According to r²SCAN+rVV10, NdTlS2 (R-3m, no. 166) has a mean vibrational wavenumber of the Tl sublattice of 43 cm⁻¹, a mean vibrational wavenumber of the Nd sublattice of 110 cm⁻¹ and a mean vibrational wavenumber of the S sublattice of 203 cm⁻¹.

At the r²SCAN with HSE06 band edges level, interstitial P in wurtzite ZnO (P63mc) (remark: further charges may be stable) shows a 300 K emission peak width (FWHM) for capture of a VBM hole by the +1 charge state of 0.57 eV.

According to DFT (r2SCAN), AgIn(SO4)2 (C2/m) has a shear modulus G of 21.8 GPa, a Young's modulus of 55.8 GPa, a Poisson ratio (ν) of 0.28, a density of 4.24 g/cm^3, a bulk modulus under hydrostatic loading of 30.7 GPa and a universal anisotropic index of 2.2.

At the r²SCAN+U level, CrZnNaO4 (I-4, no. 82) shows a μ_Cr of 0.81 μB.

According to DFT (r2SCAN), Al4Zn4Cd3Se12 (P1, no. 1) has a density of 4.73 g/cm^3, an energy above the convex hull of competing phases of 27 meV per atom and a cohesive energy (E_coh) of 3.20 eV per atom.

According to r²SCAN+rVV10, CeTe2Br2 (C2/m, no. 12) has a ΔH_f of -1.36 eV per atom.

According to r²SCAN+rVV10 with HSE06 band edges, S-site O in ScAgP2S6 (P-31c, no. 163) (growth conditions giving the lowest defect formation energy) (remark: further charges may be stable) has a formation energy in the 0 charge state with the Fermi level at the valence band maximum of 0.62 eV and a formation energy in the -2 charge state with the Fermi level at the valence band maximum of 6.45 eV.

At the r²SCAN+U level, VCs2F6 (Immm, no. 71) shows a vibrational free energy F_vib at T = 50 K of 42 meV per atom, a vibrational free energy F_vib at T = 100 K of 36 meV per atom, a vibrational free energy F_vib at T = 200 K of 15 meV per atom, a vibrational free energy F_vib at T = 298 K of -15 meV per atom, a vibrational free energy F_vib at T = 600 K of -148 meV per atom and a vibrational free energy F_vib at T = 1000 K of -382 meV per atom.

According to DFT-PBEsol, Cr2VTi3N6 (C2/m, no. 12) (remark: doubtful) has a cell volume per atom of 8.8 A^3/atom.

At the Boltzmann equation in PET-MAD, on a structure that the potential relaxed and DFT didn't level, NbLi6S4I3 (R3, no. 146) (temperature: 300) shows an average phonon thermal conductivity at room temperature from Boltzmann transport with an ML potential of 1.68 W m⁻¹ K⁻¹, a MLIP-BTE lattice thermal conductivity κ_L in the best-conducting direction at room temperature of 1.71 W m⁻¹ K⁻¹, a lattice thermal conductivity along the least conductive direction at room temperature (BTE, machine-learned potential) of 1.63 W m⁻¹ K⁻¹, a lattice thermal conductivity anisotropy ratio κ_max/κ_min at room temperature (BTE, machine-learned potential) of 1.05, a Tr(κ_L)/3 of the isotope-pure crystal at room temperature from the phonon Boltzmann equation with an ML interatomic potential of 1.69 W m⁻¹ K⁻¹ and a phonon ⟨Γ/ω⟩ at room temperature (MLIP, BTE) of 2.90 %.

According to r²SCAN+U, MnFr2F4 (I4/mmm, no. 139) has a mean local plus induced spin moment per Mn atom of 5 μB.

According to DFT (r2SCAN), Sn7Ru3 (Im-3m, no. 229) (at T = 600 K) has a cubic anharmonic force as a percentage of the harmonic force at classical thermal displacements of 25, a Γ_4ph as a percentage of Γ_total for heat-carrying phonons of 7 and a percentage of lattice thermal conductivity from wave-like tunnelling of 15.

According to GFN1-xTB (tight binding), AlGa5P4As2 (P3m1, no. 156) (uniaxial strain ε = -1% along [11-20]) has a wavenumber of the lowest-lying optical phonon at the Brillouin zone centre (negative if imaginary) of 33.15 cm⁻¹.

At the DFT-PBEsol level, Al2In2P3Sb (R3m, no. 160) ((11-20) biaxial strain, ε = +2%) shows a cell volume per atom of 25.6 A^3/atom.

According to r²SCAN + SOC, TiCs2P4O13 (P-1, no. 2) has a r2SCAN band gap with spin-orbit coupling of 3.25 eV.

According to r²SCAN+U+rVV10, MnHBr4 (P-1) has an electric field gradient V_zz at Mn of 0.28 ×10²¹ V/m², a Mn quadrupolar asymmetry parameter η_Q of 0.42, an absolute value of the nuclear quadrupole coupling constant of manganese of 2.26 MHz, a Mn NQR frequency ν_NQR (highest line) of 0.656 MHz, an electric field gradient V_zz at H of 1.22 ×10²¹ V/m² and a H quadrupolar asymmetry parameter η_Q of 0.01.